{"compound": "Rb3Ce2CdS6", "space_group": "C2/m", "method": "r²SCAN+rVV10", "cadmium 4d band centre (filled states only, Fermi level at zero) [eV]": -8.38, "S 3p PDOS per atom integrated over occupied states": 4.9, "sulfur 3p band centre (filled states only, Fermi level at zero) [eV]": -2.34}
{"compound": "NpKRb2Cl8", "space_group": "P2/m, No. 10", "method": "r²SCAN+rVV10", "energy above hull (E_hull) [meV atom⁻¹]": 106, "E_coh per atom [eV atom⁻¹]": 3.55, "volumetric mass density [g/cm³]": 3.07, "formation energy with SOC [eV atom⁻¹]": -2.048}
{"compound": "ordered Ga0.625Al0.375P0.75As0.25", "space_group": "Cm, No. 8", "system": "Si replacing P (site 4 of 6), 1 in 12", "method": "r2SCAN", "substitution energy [eV]": 2.02}
{"compound": "Fm-3m MgO(100) on R-3m AgInO2(01-12)", "method": "r²SCAN+rVV10 with HSE06 band edges", "valence band offset (film relative to the substrate) [eV]": -0.833, "conduction band offset (film relative to the substrate) [eV]": 4.24}
{"compound": "HgP2", "space_group": "Pna21", "system": "P vacancy, site 4a at 0.01 0.73 0.15", "method": "r²SCAN with HSE06 band edges", "remark": "further charges may be stable", "E_ZPL (electron capture, initial charge 0) [eV]": 1.05, "reorganization energy for electron capture by the q = 0 defect [eV]": 0.21, "mean phonon energy Eph for capture of an electron by the 0 charge state [meV]": 22, "lower bound on the electron–phonon coupling strength (Huang–Rhys S) for electron capture at defect charge 0": 9.2, "classical NMP barrier (e⁻ capture, initial charge state 0) [eV]": 0.87, "PL peak position for radiative electron capture by the 0 charge state [eV]": 0.85}
{"compound": "Ga4CuRh3La2", "space_group": "P-4m2, No. 115", "method": "r2SCAN", "worst-axis resistivity scaling figure of merit ρ0 × λ [×10⁻¹⁶ Ω m²]": 31.5}
{"compound": "langasite-type Ca3Al3Si2NbO14", "method": "MACE-MPA-0 (machine-learned potential)", "formation energy per atom [eV atom⁻¹]": -3.15}
{"compound": "PaCe3Li4Se8", "space_group": "R-3m, No. 166", "method": "r2SCAN", "minimum Li–Se interatomic distance [Å]": 2.87, "minimum Pa–Se interatomic distance [Å]": 2.91, "minimum Ce–Se interatomic distance [Å]": 2.97}
{"compound": "In4PdIrBa2", "space_group": "Amm2, No. 38", "method": "r2SCAN", "imaginary part of the interband dielectric function at 0.5 eV": 55, "imaginary part of the interband dielectric function at 0.75 eV": 45, "imaginary part of the interband dielectric function at 1 eV": 27, "imaginary part of the interband dielectric function at 1.25 eV": 26, "imaginary part of the interband dielectric function at 1.5 eV": 20, "imaginary part of the interband dielectric function at 2 eV": 14}
{"compound": "Na3IrN6O12", "space_group": "R-3m, No. 166", "method": "r2SCAN", "low-frequency dielectric constant": 5.1}
{"compound": "NiSi2", "space_group": "I4/mcm, No. 140", "system": "on the lattice of NiAl2", "method": "MS1", "density of states N(E) averaged over approximately EF ± 0.2 eV [states/eV per atom]": 0.399}
{"compound": "IrCoZr2Sb2", "space_group": "Pm, No. 6", "method": "HSE06", "computed Eg^dir [eV]": 1.56, "computed band gap including spin-orbit coupling [eV]": 1.28, "computed direct band gap with SOC [eV]": 1.44}
{"compound": "GaLaSe2", "space_group": "P2_1, No. 4", "system": "+1% biaxial strain in the (001) plane", "method": "PBEsol", "average volume per atom [Å3/atom]": 24.3}
{"compound": "SnCrAlO6", "space_group": "P4_2nm, No. 102", "system": "at 300 K", "method": "r²SCAN+U", "frequency ω at which the normalized cumulative κL reaches 50% [cm⁻¹]": 89, "frequency ω at which the normalized cumulative κL reaches 90% [cm⁻¹]": 236}
{"compound": "Li2GaAlSi2O8·2H2O", "space_group": "P21", "method": "r2SCAN", "energy above hull (E_hull) [meV atom⁻¹]": 8, "E_coh per atom [eV atom⁻¹]": 5.11, "volumetric mass density [g/cm³]": 2.56}
{"compound": "GaCuF4", "space_group": "P-43m, No. 215", "system": "at 4 GPa", "method": "r2SCAN", "remark": "doubtful", "average volume per atom [Å3/atom]": 13.7}
{"compound": "Ir2CaB2", "space_group": "Fddd, No. 70", "method": "r2SCAN", "400–700 nm absorption cross section per volume of a sphere in water in the small-particle limit [μm²/μm³]": 12, "700–1350 nm absorption cross section per volume of a sphere in water in the small-particle limit [μm²/μm³]": 6.5}
{"compound": "BeHgS2", "space_group": "Pna2_1, No. 33", "system": "holes", "method": "HSE06 + SOC", "thermoelectric power at 900 K and a carrier density of 1e+18 cm⁻³ [uV/K]": 719, "thermoelectric power at 900 K and a carrier density of 1e+19 cm⁻³ [uV/K]": 521, "thermoelectric power at 900 K and a carrier density of 1e+20 cm⁻³ [uV/K]": 326, "thermoelectric power at 900 K and a carrier density of 1e+21 cm⁻³ [uV/K]": 152}
{"compound": "Ga2ZnSeSTe2", "space_group": "P1, No. 1", "system": "-2% biaxial strain in the (100) plane", "method": "HSE06", "computed lowest direct band-gap energy E_dir [eV]": 2.190}
{"compound": "CuPdBaSi", "space_group": "R3m, No. 160", "method": "PET-MAD-S 1.6 (machine-learned potential)", "lowest zone-centre optic mode frequency (negative when imaginary) [cm⁻¹]": 60.90}
{"compound": "Al2GaP2Sb", "space_group": "I-4m2, No. 119", "system": "-2.4% uniaxial strain along [001]", "method": "DD-RSH-CAM", "computed bandgap [eV]": 1.59}
{"compound": "Cd12GdLa3", "space_group": "P-6m2, No. 187", "method": "r2SCAN", "formation energy per atom [eV atom⁻¹]": -0.33}
{"compound": "Ru2K4OBr10", "space_group": "I4/mmm, No. 139", "method": "r²SCAN + SOC", "VB spin splitting [meV]": 0.00, "linear-in-k valence-band spin-splitting parameter [eV Å]": 0.00, "conduction-electron spin splitting [meV]": 0.00, "k-linear conduction-band spin-splitting coefficient [eV Å]": 0.00}
{"compound": "InSiTe", "space_group": "R-3m", "system": "neutral Te vacancy, Te-rich", "method": "r²SCAN+rVV10", "formation energy without structural relaxation [eV]": 2.46, "change in net magnetisation [μB]": 0.0}